scheelite zirconium orthogermanate, holmium atom occupying a zirconium lattice site (HoZr) by r2SCAN with HSE06 band edges (remark: further charges may be stable) => zero-phonon transition energy for electron capture by the q = 0 defect 4.88 eV, average phonon energy for electron capture in charge state 0 52 meV, lower bound on the Huang–Rhys factor S for electron capture in charge state 0 21.9, classical NMP barrier (e⁻ capture, initial charge state 0) 3.04 eV, luminescence band maximum for radiative capture of an electron by the defect with charge 0 3.74 eV
Ba<sub>2</sub>CeMnO<sub>5</sub> (P2<sub>1</sub>/c, no. 14) by r2SCAN+U => shear modulus G 26 GPa, Young's modulus 70 GPa
(NH4)2NbOF5 (C2/c) by r2SCAN+rVV10 => electron effective mass 23.00 m_e
C18H8N4O2 (C2/m), at 2 GPa by rVV10 (remark: doubtful) => electron effective mass 1.21 m_e
Bi<sub>2</sub>STeI<sub>2</sub> (Pm, no. 6), nanosheet, 2 layers by r2SCAN+D3(BJ) => m<sub>h</sub>* (harmonic average over directions) 0.812 m_e
CrTaO<sub>4</sub>F<sub>3</sub> (Cc, no. 9) by DFT (r2SCAN) => net spin moment 0.00 μ_B/atom
barium nickel oxide (BaNiO3) (P63mc), +1% biaxial strain in the (0001) plane by PBEsol+DMFT => largest long-lived d-shell local moment in the paramagnetic state 0.000 μ_B, largest instantaneous d-shell magnetic moment 1.180 μ_B
Li4GeO4 (Cmcm), C on O's site, site 8g at 0.2 0.54 0.25 by hybrid DFT (HSE06) => (+1/+2) thermodynamic transition level above the valence band edge 2.46 eV, (+1/+2) thermodynamic transition level below the conduction band edge 3.73 eV, (0/+1) thermodynamic transition level above the valence band edge 2.62 eV, (0/+1) thermodynamic transition level below the conduction band edge 3.58 eV, (-1/0) thermodynamic transition level above the valence band edge 4.16 eV, (-1/0) thermodynamic transition level below the conduction band edge 2.03 eV
RhAlCl<sub>6</sub>, platinum atom occupying a rhodium lattice site (PtRh) in a sheet, 1 in 4 by GAM => total magnetization of the cell 1 μ_B, maximum spin magnetic moment on a single atom 0.529 μ_B
Ti<sub>4</sub>Cr<sub>2</sub>Ge<sub>5</sub> (Ibam, no. 72), u: 5.9, double counting: fixed, bands: pbesol, kelvin: 600 by PBEsol+DMFT at 600 K with U = 5.9 eV and a fixed double counting => magnetic-ion contribution to the states at the poorer edge of the DMFT gap (0 if there is no gap or a wide band sets it) 0.00 %
CoSnTeO<sub>6</sub> (P-31c, no. 163) by r2SCAN+U => average Co Bader charge 1.50 e, average Sn Bader charge 2.57 e, average Te Bader charge 3.40 e, average O Bader charge -1.25 e
FrBa2Co2F9 (R3m) by r2SCAN+U => average Fr Bader charge 0.94 e, average Ba Bader charge 1.74 e, average Co Bader charge 1.52 e, average F Bader charge -0.83 e